Computed values

1. Sc2MoO6 (P4_2/mnm): r2SCANh net magnetic moment μ 0.00 μ_B/atom
2. LiPb3SiSe4I3 (P6_3): HSE06 net magnetic moment μ 0.00 μ_B/atom